DFT results

r2SCAN predicts that crystalline Ni3Ta on amorphous Al2O3 with 7 O/nm² between them (remark: a learned potential made the glass; this method failed its lab check) has a Φ_m,eff of 5.132 eV.
r2SCAN predicts that largely disordered Tl3Ru deposited on a-Al2O3 (remark: a learned potential made the glass; this method failed its lab check) has a Φ_m,eff of 4.017 eV.
r2SCAN predicts that Mo3Tc on amorphous HfO2 (remark: a learned potential made the glass; this method failed a lab check: effective work function on HfO₂) has a Φ_m,eff of 3.889 eV.
r2SCAN predicts that largely disordered CaRu deposited on a-ZrO2, with 4.5 O/nm² at the interface (remark: a learned potential made the glass; this method failed its lab check) has a Φ_m,eff of 3.393 eV.
r2SCAN gives BaY deposited on a-SiO2 (remark: a learned potential made the glass) a Φ_m,eff of 2.73 eV and a workfunction of the detached gate metal of 2.27 eV.
r2SCAN predicts that crystalline HfNb on amorphous HfO2 (remark: a learned potential made the glass; this method failed its lab check) has a Φ_m,eff of 3.718 eV.
r2SCAN gives Ca3Ta deposited on a-Al2O3 (remark: a learned potential made the glass; this method failed a lab check: effective work function on HfO₂) a Φ_m,eff of 3.313 eV.